DFT results

[PBEsol] cinnabar cadmium(II) telluride (No. 152): unit cell volume (Z = 3) = 181.8 Å³, volume per atom = 30.30 Å³
[r2SCAN] vanadium zinc silicide (V2ZnSi3) (No. 5): unit cell volume = 1845 Å³, number of formula units Z = 24
[HSE06] aluminum vanadium oxide (Al4V2O9) (No. 165): unit cell volume (30 atoms) = 270.6 Å³
[PBE0] RbBiF6 (rubidium hexafluorobismuthate) (No. 132): unit cell volume = 323.4 Å³, number of formula units Z = 2, volume per atom = 20.21 Å³
[PBEsol] mercury aluminum telluride (HgAl2Te4) (No. 5): unit cell volume (Z = 2) = 442.6 Å³
[r²SCAN+U] strontium manganese fluoride (SrMn2F6) (No. 162): unit cell volume (9 atoms) = 137.5 Å³, volume per atom = 15.28 Å³
[SevenNet-0 (machine-learned potential)] Sc2O3 (R3m): unit cell volume (hexagonal axes, 15 atoms) = 188.5 Å³
[PBEsol] γ-cuprous bromide: unit cell volume = 174.5 Å³, number of formula units Z = 4